Calculated properties

* SrOs<sub>2</sub>O<sub>6</sub> [P-31m, No. 162], ε<sub>biax</sub> = +0.5% in the (0001) plane: PBEsol lowest optical phonon at the zone centre (negative if imaginary) 103.5 cm⁻¹
* ThPoSe [Pnma, No. 62]: r²SCAN+rVV10 field gradient Vzz (Se) 4.09 ×10²¹ V/m², field gradient's asymmetry (Se) 0.01
* BaSrSn2Sb [Imm2]: r²SCAN+rVV10 reflectance (450 nm) 37 %, reflectance (550 nm) 39 %, reflectance (633 nm) 40 %, reflectance (650 nm) 40 %
* Cs<sub>2</sub>TlTcCl<sub>6</sub> [Fm-3m, No. 225]: r²SCAN+rVV10 sizes of spin moments (with spin-orbit coupling, Tc) 1.43 μB